C22H24S2 (P-1); PBEsol+D3(BJ) (remark: doubtful); hole mass (harmonic mean over directions): 4.393 m_e
Ac2SiI2 (P-3m1), +2% biaxial strain in the (0001) plane; LDA; hole mass (harmonic mean over directions): 0.445 m_e
Mg2FeH6 (Fm-3m), at 10 GPa; GGA-PBEsol (remark: doubtful); hole mass (harmonic mean over directions): 7.118 m_e
beta′-MoO3 (P2_1/c); GGA-PBEsol (remark: doubtful); hole mass (harmonic mean over directions): 2.581 m_e
Bi2Si3O9 (P63/m), +1.5% biaxial strain in the (10-10) plane, other dimensions held; GGA-PBEsol; hole mass (harmonic mean over directions): 2.322 m_e; energy relative to the unstrained cell: 1.995 meV/atom; mean in-plane stress, positive in tension: 1.896 GPa
PbCdBr2I2 (C2/m); r2SCAN+rVV10 (remark: doubtful); hole mass (harmonic mean over directions): 0.901 m_e
C16H10ZnN4O2 (P-1), -1.2% uniaxial strain along [100]; r2SCAN+D3(BJ); hole mass (harmonic mean over directions): 2.298 m_e; energy relative to the unstrained cell: 0.005 meV/atom; uniaxial stress, positive in tension: -0.093 GPa
SnO (Pmn2_1), +6.75% shear strain between [100] and [001]; mTASK; hole mass (harmonic mean over directions): 0.703 m_e
RbGaPH (P3m1); LDA; hole mass (harmonic mean over directions): 0.544 m_e
LaCuF6 (R-3m); LDA+U (remark: doubtful); hole mass (harmonic mean over directions): 2.533 m_e
KInO2 (Pna2_1); r2SCAN+rVV10; hole mass (harmonic mean over directions): 2.036 m_e
ordered SrSe0.25S0.75 (Cmmm); LDA+SOC; hole mass (harmonic mean over directions): 0.477 m_e; shear modulus (Hill average): 35.50 GPa; Young's modulus (Hill average): 87.96 GPa; highest zone-centre vibration of the computed cell: 239.4 cm⁻¹; Poisson's ratio (Hill average): 0.239; longitudinal speed of sound in a polycrystal: 5.008 km/s
CaGaAsO (P63mc), +2.25% shear strain between [0001] and [1-100]; GGA-PBEsol; hole mass (harmonic mean over directions): 0.210 m_e; energy relative to the unstrained cell: 0.901 meV/atom; shear stress: 0.688 GPa
AsSe3S2F (P1); rVV10; hole mass (harmonic mean over directions): 0.717 m_e; shear modulus (Hill average): 7.83 GPa; Young's modulus (Hill average): 20.42 GPa; highest zone-centre vibration of the computed cell: 458.7 cm⁻¹; Poisson's ratio (Hill average): 0.304
CsLiO2 (C2/c); r²SCAN; hole mass (harmonic mean over directions): 2.454 m_e
Fr2NiF6 (Fm-3m), -0.75% biaxial strain in the (001) plane; r²SCAN; hole mass (harmonic mean over directions): 2.791 m_e
tetragonal KNbO3, +5.4% shear strain between [110] and [001]; TPSS (remark: doubtful); hole mass (harmonic mean over directions): 1.505 m_e
LaFCl2 (R3m); vdW-DF-cx; hole mass (harmonic mean over directions): 1.099 m_e
SnGeS3 (R-3); r2SCAN+rVV10 (remark: doubtful: it relaxed to a cell whose proportions differ from the given one's by over 8%); hole mass (harmonic mean over directions): 0.663 m_e; shear modulus (Hill average): 15.59 GPa; Young's modulus (Hill average): 39.96 GPa; elastic constant C11: 100.3 GPa; elastic constant C12: 46.62 GPa
Bi2SO6 (C2/c); r²SCAN; hole mass (harmonic mean over directions): 1.350 m_e
Zn2Ga3AlO8 (R-3m); r²SCAN (remark: doubtful); hole mass (harmonic mean over directions): 1.851 m_e
ordered Hg0.25Mg0.75S0.75Te0.25 (R3m); r²SCAN; hole mass (harmonic mean over directions): 0.286 m_e
SrNb2O6 (P-31m), -2.4% biaxial strain in the (0001) plane; HSE06 (remark: doubtful); hole mass (harmonic mean over directions): 1.371 m_e
HgAlGaTe2Se2 (P1); vdW-DF3-opt1 (remark: doubtful); hole mass (harmonic mean over directions): 0.260 m_e